Simulation summary

Q: What does PBEsol give for Hf3Co2PtGe3 in Amm2?
A: The conventional cell volume is 276.0 Å³, the number of atoms in the cell is 18 and the volume per atom is 15.34 Å³.

Q: What does r2SCAN give for CoNiGe in Pmc21?
A: The conventional cell volume is 135.9 Å³ and the number of atoms in the cell is 12.

Q: What does r2SCAN+rVV10 give for SrNi3S3 in P63/m?
A: The conventional cell volume (Z = 2) is 230.4 Å³.

Task: estimate the r2SCAN result for BaCa2(CO3)2F2 in Cmcm.
Answer: conventional cell volume (52 atoms) 687.4 Å³

Q: What does r2SCAN give for NaPbF3 in Pna21?
A: The conventional cell volume (Z = 4) is 305.6 Å³.

Q: What does r2SCAN give for Sc5S6 in C2/m?
A: The conventional cell volume is 418.9 Å³ and the number of formula units Z is 2.

Task: estimate the r2SCAN+rVV10 result for La2TiAu4O2 in I4/mmm.
Answer: conventional cell volume 319.0 Å³ and number of atoms in the cell 18

Q: What does PET-OMAD-S+D3(BJ) (machine-learned potential) give for ScInN2 in R-3m?
A: The conventional cell volume (hexagonal axes, 12 atoms) is 138.7 Å³ and the volume per atom is 11.56 Å³.

Q: What does r2SCAN give for Cd2Zn2S3Se in P3m1?
A: The conventional cell volume (8 atoms) is 185.3 Å³.

Task: estimate the r2SCAN result for FeGa2S4 in I-42m.
Answer: conventional cell volume (14 atoms) 294.0 Å³

Q: What does r2SCAN give for ScBiRu2O6 in C2/m?
A: The conventional cell volume (Z = 2) is 235.5 Å³ and the volume per atom is 11.78 Å³.

Q: What does r2SCAN give for CaGaGeH in P3m1?
A: The conventional cell volume (Z = 1) is 70.37 Å³.